First-principles data

| formula | symmetry | theory | calculated fundamental gap including spin–orbit effects [eV] |
|---|---|---|---|
| orthorhombic V<sub>2</sub>Bi<sub>24</sub>O<sub>41</sub> | P222, orthorhombic | HSE06 | 2.48 |